formula, symmetry, system, functional, result
TaMo5, "Cmmm, No. 65", pressurized to 10 GPa, GGA-PBEsol, lowest optical phonon at the zone centre (negative if imaginary) 171.1 cm⁻¹
ordered KBr0.75Cl0.25, "Cmmm, No. 65", -, r²SCAN+rVV10 shifted to the HSE06 gap, onset of direct absorption at 1 per μm 5.80 eV; calculated onset above band gap 0.04 eV; onset of direct absorption at 10 per μm 6.62 eV; direct absorption at 589 nm 0.00 per μm; efficiency of an ideal solar cell 0.5 μm thick by direct absorption 0.0 %
V9Fe3Ga4, "Pm, No. 6", -, r²SCAN, resistivity times mean free path along worst axis 35.4 ×10⁻¹⁶ Ω m²; spin polarisation of current -4 %
monoclinic HfO2, "P2_1/c, No. 14", pair made of a nitrogen-on-oxygen substitution and a niobium-on-hafnium substitution (NO–NbHf), HSE, net spin moment (charge +5) 1 μB; net spin moment (charge +3) 1 μB; net spin moment (charge 0) 0 μB; net spin moment (charge -1) 1 μB; net spin moment (charge -2) 2 μB
Fe2TiSi, "Fm-3m, No. 225", "germanium-on-silicon substitution (GeSi), in the growth limit that most favours this defect", r²SCAN with HSE06 band edges, formation energy with Fermi level at valence band top (charge 0) 0.39 eV
BaMnO3, "P6_3cm, No. 185", -, r²SCAN+U, electron mass (in the ab plane) 7.5 m_e; electron mass (along c) 1.9 m_e
Ba3Sr2In4, "P-3m1, No. 164", -, r²SCAN, energy of formation -0.47 eV/atom
C15H13FN2O3, P-1, -, r²SCAN+rVV10 shifted to the HSE06 gap, refractive index at long wavelengths 1.83; electronic permittivity 3.34; refractive index at 589 nm 1.89; birefringence at long wavelengths 0.525; birefringence at 589 nm 0.619; Abbe number 16